Simulation summary

CaCu6O8 (Fm-3m)
functional: DFT-r2SCAN
S_vib at 50 K: 14 J/(mol K)
S_vib at 100 K: 58 J/(mol K)
S_vib at 200 K: 174 J/(mol K)
S_vib at 298 K: 278 J/(mol K)
S_vib at 600 K: 506 J/(mol K)
S_vib at 1000 K: 688 J/(mol K)

barium aluminate (BaAl2O4) (No. 40)
functional: DFT-r2SCAN
S_vib at 50 K: 15.4 J/(mol K)
S_vib at 100 K: 43.4 J/(mol K)
S_vib at 200 K: 95.2 J/(mol K)
S_vib at 298 K: 139.3 J/(mol K)
S_vib at 600 K: 238.7 J/(mol K)
S_vib at 1000 K: 322.0 J/(mol K)
experiment: BaAl2O4 (P63): standard entropy 148.6 J/(mol K) (298 K)

C6H12Li2O12S2 (No. 2)
functional: r2SCAN+rVV10
S_vib at 50 K: 31 J/(mol K)
S_vib at 100 K: 102 J/(mol K)
S_vib at 200 K: 258 J/(mol K)
S_vib at 298 K: 401 J/(mol K)
S_vib at 600 K: 755 J/(mol K)
S_vib at 1000 K: 1085 J/(mol K)

defect chalcopyrite magnesium gallium selenide (MgGa2Se4)
functional: r2SCAN+rVV10
S_vib at 50 K: 32.2 J/(mol K)
S_vib at 100 K: 88.2 J/(mol K)
S_vib at 200 K: 179.2 J/(mol K)
S_vib at 298 K: 242.2 J/(mol K)
S_vib at 600 K: 359.8 J/(mol K)
S_vib at 1000 K: 448.0 J/(mol K)

LiLaO2 (No. 14)
functional: DFT-r2SCAN
S_vib at 50 K: 5.2 J/(mol K)
S_vib at 100 K: 20.8 J/(mol K)
S_vib at 200 K: 56.4 J/(mol K)
S_vib at 298 K: 86.4 J/(mol K)
S_vib at 600 K: 148.8 J/(mol K)
S_vib at 1000 K: 198.0 J/(mol K)

Cu2ZnSiTe3S (No. 8)
functional: DFT-r2SCAN
S_vib at 50 K: 41.6 J/(mol K)
S_vib at 100 K: 111.2 J/(mol K)
S_vib at 200 K: 218.4 J/(mol K)
S_vib at 298 K: 290.4 J/(mol K)
S_vib at 600 K: 424.8 J/(mol K)
S_vib at 1000 K: 525.6 J/(mol K)

KZn(BH4)3 (No. 146)
functional: DFT-r2SCAN
S_vib at 50 K: 44 J/(mol K)
S_vib at 100 K: 99 J/(mol K)
S_vib at 200 K: 187 J/(mol K)
S_vib at 298 K: 253 J/(mol K)
S_vib at 600 K: 411 J/(mol K)
S_vib at 1000 K: 566 J/(mol K)

Hf2CN (No. 166)
functional: DFT-r2SCAN
S_vib at 50 K: 5.2 J/(mol K)
S_vib at 100 K: 22.8 J/(mol K)
S_vib at 200 K: 56.4 J/(mol K)
S_vib at 298 K: 84.4 J/(mol K)
S_vib at 600 K: 144.8 J/(mol K)
S_vib at 1000 K: 193.2 J/(mol K)

Fe3GaGe2 (P6/mmm)
functional: DFT-r2SCAN
S_vib at 50 K: 10.8 J/(mol K)
S_vib at 100 K: 47.4 J/(mol K)
S_vib at 200 K: 120.0 J/(mol K)
S_vib at 298 K: 172.2 J/(mol K)
S_vib at 600 K: 272.4 J/(mol K)
S_vib at 1000 K: 348.0 J/(mol K)

Cu3TaTe3Se (No. 160)
functional: r2SCAN+rVV10
S_vib at 50 K: 45.6 J/(mol K)
S_vib at 100 K: 122.4 J/(mol K)
S_vib at 200 K: 236.8 J/(mol K)
S_vib at 298 K: 312.0 J/(mol K)
S_vib at 600 K: 448.0 J/(mol K)
S_vib at 1000 K: 549.6 J/(mol K)

Ag2PdO2 (No. 71)
functional: DFT-r2SCAN
S_vib at 50 K: 27.0 J/(mol K)
S_vib at 100 K: 64.0 J/(mol K)
S_vib at 200 K: 121.0 J/(mol K)
S_vib at 298 K: 162.0 J/(mol K)
S_vib at 600 K: 243.0 J/(mol K)
S_vib at 1000 K: 305.5 J/(mol K)

Sb2AsSe2 (No. 12)
functional: r2SCAN+rVV10
S_vib at 50 K: 37.0 J/(mol K)
S_vib at 100 K: 89.5 J/(mol K)
S_vib at 200 K: 163.0 J/(mol K)
S_vib at 298 K: 210.0 J/(mol K)
S_vib at 600 K: 295.5 J/(mol K)
S_vib at 1000 K: 359.0 J/(mol K)

vanadium dioxide (VO2) (No. 12)
functional: r2SCAN+U
S_vib at 50 K: 1.2 J/(mol K)
S_vib at 100 K: 7.8 J/(mol K)
S_vib at 200 K: 27.3 J/(mol K)
S_vib at 298 K: 46.2 J/(mol K)
S_vib at 600 K: 89.4 J/(mol K)
S_vib at 1000 K: 125.4 J/(mol K)
experiment: V2O4 (α, P21/c): standard entropy 24.5 cal/(mol K) (298 K)

Y2MnSnO6 (No. 146)
functional: r2SCAN+U
S_vib at 50 K: 12 J/(mol K)
S_vib at 100 K: 48 J/(mol K)
S_vib at 200 K: 133 J/(mol K)
S_vib at 298 K: 205 J/(mol K)
S_vib at 600 K: 359 J/(mol K)
S_vib at 1000 K: 482 J/(mol K)

V3Fe (Pm-3n)
functional: DFT-r2SCAN
S_vib at 50 K: 3.2 J/(mol K)
S_vib at 100 K: 21.2 J/(mol K)
S_vib at 200 K: 65.6 J/(mol K)
S_vib at 298 K: 99.6 J/(mol K)
S_vib at 600 K: 165.6 J/(mol K)
S_vib at 1000 K: 216.0 J/(mol K)

LiAl(CN2)2 (No. 60)
functional: DFT-r2SCAN
S_vib at 50 K: 2.4 J/(mol K)
S_vib at 100 K: 16.8 J/(mol K)
S_vib at 200 K: 61.6 J/(mol K)
S_vib at 298 K: 104.8 J/(mol K)
S_vib at 600 K: 206.4 J/(mol K)
S_vib at 1000 K: 294.4 J/(mol K)